- YAu2S4O16 [C2/m, monoclinic]: r2SCAN phonon cut-off frequency ν_max 1323 cm-1, highest longitudinal-optic mode frequency at the Brillouin zone centre 1282 cm-1, phonon band center 498 cm-1, Debye temperature θ_D from the average phonon frequency 956 K, largest gap in the vibrational density of states (VDOS) 195 cm-1, ZPVE 92.7 meV per atom
- Ga2AlMo3Sb3 [Fmm2, orthorhombic], biaxially strained by -1.6% in the (100) plane: r²SCAN+SOC volume 16.7 Å^3/atom
- CaSr2Br6 [P4_2/mnm, tetragonal]: r²SCAN+rVV10 Sr-site V_zz 1.64 ×10²¹ V/m², Sr-site field-gradient asymmetry parameter 0.68, magnitude of the Sr quadrupole coupling constant 12.1 MHz, maximum strontium nuclear quadrupole resonance (NQR) frequency 1.94 MHz, Ca-site V_zz -0.57 ×10²¹ V/m², Ca-site field-gradient asymmetry parameter 0.47
- ordered PbS0.25Se0.5Te0.25 [I-42m, tetragonal]: LDA formation energy per atom -0.20 eV per atom